DFT results

Compound & Space group & Functional & Remark & Magnetic moment [μB per formula unit] \\
\hline
trigonal Co$_{3}$Si$_{2}$Ge & P$\bar{3}$m1 & MS2 & another spin order may be lower & 2.74 \\
tetragonal SrCu$_{2}$O$_{2}$ & I4$_{1}$/amd & optB86b-vdW & - & 0.00 \\
trigonal NiAuCrS$_{3}$ & P3m1 & DFT (r2SCAN) & - & 0.00 \\
monoclinic Tl$_{4}$TiS$_{4}$ & P2$_{1}$/m & r2SCAN+rVV10 & - & 0.00 \\
hexagonal ReMnB$_{4}$ & P$\bar{6}$m2 & DFT-PBE & - & 0.00 \\
TlLu7Ge4O20 & P-1 & DFT (r2SCAN) & - & 0.00 \\
rhombohedral KCrN$_{2}$ & R32 & DFT (r2SCAN) & the magnetic order is undecided & 0.00 \\
tetragonal MgTiPdIn & P4mm & DFT (r2SCAN) & - & 1.0 \\
orthorhombic cobalt monoboride (CoB) & Pnma & optB88-vdW & - & 0.00 \\
hexagonal IrNi$_{5}$ & P$\bar{6}$2m & WC & - & 3.72 \\
monoclinic Ca$_{4}$Ti$_{5}$N$_{9}$ & C2/m & DFT (r2SCAN) & - & 0.00 \\
trigonal VZrPtSe$_{6}$ & P3m1 & DFT (LDA) & another spin order may be lower & 1.18 \\